| compound | symmetry | functional | result |
|---|---|---|---|
| In2TeSe4 | I4/m | G0W0 from r2SCAN (with r2SCAN's spin-orbit coupling added) | calculated direct bandgap Eg,dir (G0W0 with SOC) 2.43 eV; calculated G0W0+SOC direct–fundamental gap difference 0.18 eV |
| GaBP2 | P-4m2 | G0W0 from r2SCAN (with r2SCAN's spin-orbit coupling added) | calculated direct bandgap Eg,dir (G0W0 with SOC) 1.60 eV; calculated G0W0+SOC direct–fundamental gap difference 0.24 eV |
| Al2Ag2TeS3 | C2 | G0W0 from r2SCAN (with r2SCAN's spin-orbit coupling added) | calculated direct bandgap Eg,dir (G0W0 with SOC) 2.93 eV; calculated G0W0+SOC direct–fundamental gap difference 0.05 eV |
| α-quartz-type GaAsO4 | P3121 | G0W0 from r2SCAN (with r2SCAN's spin-orbit coupling added) | calculated direct bandgap Eg,dir (G0W0 with SOC) 6.73 eV; calculated G0W0+SOC direct–fundamental gap difference 0.09 eV |
| Ca2P2Se6 | P21/c | G0W0 from r2SCAN (with r2SCAN's spin-orbit coupling added) | calculated direct bandgap Eg,dir (G0W0 with SOC) 3.73 eV; calculated G0W0+SOC direct–fundamental gap difference 0.03 eV |
| SrIn2P2 | P63/mmc | G0W0 from r2SCAN (with r2SCAN's spin-orbit coupling added) | calculated direct bandgap Eg,dir (G0W0 with SOC) 1.12 eV; calculated G0W0+SOC direct–fundamental gap difference 0.00 eV |
| Zn3K2Se4 | Ibam | G0W0 from r2SCAN (with r2SCAN's spin-orbit coupling added) | calculated direct bandgap Eg,dir (G0W0 with SOC) 3.48 eV; calculated G0W0+SOC direct–fundamental gap difference 0.02 eV |
| montroydite (HgO) | - | G0W0 from r2SCAN (with r2SCAN's spin-orbit coupling added) | calculated direct bandgap Eg,dir (G0W0 with SOC) 2.87 eV; calculated G0W0+SOC direct–fundamental gap difference 0.44 eV |
| TiPdPb | F-43m | G0W0 from r2SCAN (with r2SCAN's spin-orbit coupling added) | calculated direct bandgap Eg,dir (G0W0 with SOC) 1.19 eV |
| Ga2CaSb2O7 | R32 | G0W0 from r2SCAN (with r2SCAN's spin-orbit coupling added) | calculated direct bandgap Eg,dir (G0W0 with SOC) 5.43 eV; calculated G0W0+SOC direct–fundamental gap difference 0.14 eV |
| Sn4TiZr3O12 | P1 | G0W0 from r2SCAN (with r2SCAN's spin-orbit coupling added) | calculated direct bandgap Eg,dir (G0W0 with SOC) 3.70 eV; calculated G0W0+SOC direct–fundamental gap difference 0.07 eV |
| Nb3Cl7 | Cmce | G0W0 from r2SCAN (with r2SCAN's spin-orbit coupling added) | calculated direct bandgap Eg,dir (G0W0 with SOC) 1.84 eV; calculated G0W0+SOC direct–fundamental gap difference 0.00 eV |